AgTi2N (Cmcm, #63) / r2SCAN meta-GGA / Ti 3d PDOS per atom integrated over occupied states 2.7 / DOS-weighted average of E − E_F over occupied Ti 3d states -2.45 eV / Ag 4d PDOS per atom integrated over occupied states 9.7 / DOS-weighted average of E − E_F over occupied Ag 4d states -5.11 eV / N 2p PDOS per atom integrated over occupied states 4.1 / DOS-weighted average of E − E_F over occupied N 2p states -5.63 eV
ZnZr4GeC2 (P-6m2, #187) / r2SCAN meta-GGA / Ge 4p PDOS per atom integrated over occupied states 2.8 / DOS-weighted average of E − E_F over occupied Ge 4p states -2.62 eV / C 2p PDOS per atom integrated over occupied states 3.3 / DOS-weighted average of E − E_F over occupied C 2p states -3.17 eV